Calculated properties

MACE-MPA-0 (machine-learned potential) run on NbW4Mo (#12), +3% uniaxial deformation along [010], cell otherwise fixed finished: lowest optical phonon frequency at Γ (imaginary shown as negative) = 139.7 cm-1
DFT-HSE06 run on CrZnAl2 (#119), fixed WZnAl2 cell finished: lowest optical phonon frequency at Γ (imaginary shown as negative) = 165.6 cm-1
DFT-r2SCAN run on Ta5W (#164), at 4 GPa finished: lowest optical phonon frequency at Γ (imaginary shown as negative) = 105.4 cm-1
DFT-PBEsol run on ScAl2N3 (#44) finished: lowest optical phonon frequency at Γ (imaginary shown as negative) = 208.0 cm-1, average electronic part of the relative permittivity = 5.617, average κL at 300 K = 72.01 W m⁻¹ K⁻¹, orientation-averaged phonon thermal conductivity at 300 K for isotopically pure material = 72.06 W m⁻¹ K⁻¹, n_avg (long-wavelength limit, mean over directions) = 2.370
DFT-r2SCAN run on Sr2Ca2SbBiO (#107), +2% uniaxial deformation along [001], cell otherwise fixed finished: lowest optical phonon frequency at Γ (imaginary shown as negative) = 63.80 cm-1
PET-OMAD-S (machine-learned potential) run on LiTlO2 (#156) finished: lowest optical phonon frequency at Γ (imaginary shown as negative) = 160.0 cm-1
DFT-r2SCAN run on LiLa2AuO2Se2 (#115), +2.4% (001) biaxial strain finished: lowest optical phonon frequency at Γ (imaginary shown as negative) = 14.48 cm-1, average electronic part of the relative permittivity = 6.893, n_avg (long-wavelength limit, mean over directions) = 2.625
DFT-HSE06 run on Sc3Cu2Zn (P4/mmm), +0.5% uniaxial strain along [110] finished: lowest optical phonon frequency at Γ (imaginary shown as negative) = 103.2 cm-1
DFT-HSE06 run on BaYAgS2Se (#63) finished: lowest optical phonon frequency at Γ (imaginary shown as negative) = 32.65 cm-1
DFT-PBEsol run on Co2TiSi2 (I4/mmm) finished: lowest optical phonon frequency at Γ (imaginary shown as negative) = 175.6 cm-1
DFT-PBEsol run on TaW7 (#123) finished: lowest optical phonon frequency at Γ (imaginary shown as negative) = 130.1 cm-1
DFT-r2SCAN run on Al2NP (#31) finished: lowest optical phonon frequency at Γ (imaginary shown as negative) = 108.3 cm-1, average κL at 300 K = 36.81 W m⁻¹ K⁻¹, orientation-averaged phonon thermal conductivity at 300 K for isotopically pure material = 36.82 W m⁻¹ K⁻¹
DFT-PBEsol run on Cd4Cu4As3P (#107), fixed Mg4Cu4As3P cell finished: lowest optical phonon frequency at Γ (imaginary shown as negative) = 44.20 cm-1
DFT-PBEsol run on Li2LaS3 (#164) finished: lowest optical phonon frequency at Γ (imaginary shown as negative) = 29.11 cm-1
DFT-PBEsol run on ScAgOSe (#129) finished: lowest optical phonon frequency at Γ (imaginary shown as negative) = 20.73 cm-1
DFT-PBEsol run on NbPt (Amm2), +1% uniaxial strain along [001] finished: lowest optical phonon frequency at Γ (imaginary shown as negative) = 67.92 cm-1
DFT-PBEsol run on Au5InGe (#123) finished: lowest optical phonon frequency at Γ (imaginary shown as negative) = 28.62 cm-1
PET-OMAD-S (machine-learned potential) run on NbW5Ta2 (I4/mmm) finished: lowest optical phonon frequency at Γ (imaginary shown as negative) = 130.9 cm-1
DFT-PBEsol run on Sc2CoIn (#123) finished: lowest optical phonon frequency at Γ (imaginary shown as negative) = 103.1 cm-1
DFT-PBEsol run on CuV2O6 (P-1), +0.5% uniaxial strain along [001] finished: lowest optical phonon frequency at Γ (imaginary shown as negative) = 98.67 cm-1
DFT-r2SCAN run on BaCN2 (barium cyanamide) (#166) finished: lowest optical phonon frequency at Γ (imaginary shown as negative) = 161.2 cm-1
DFT-r2SCAN run on Sc2CuPd (Fm-3m) finished: lowest optical phonon frequency at Γ (imaginary shown as negative) = 77.77 cm-1, λ = 0.431, electron mean free path at 300 K = 5.305 nm
PET-OMat-S (machine-learned potential) run on half-Heusler LuPdBi (F-43m) finished: lowest optical phonon frequency at Γ (imaginary shown as negative) = 109.4 cm-1
DFT-r2SCAN run on ScZrN (#187) finished: lowest optical phonon frequency at Γ (imaginary shown as negative) = 45.90 cm-1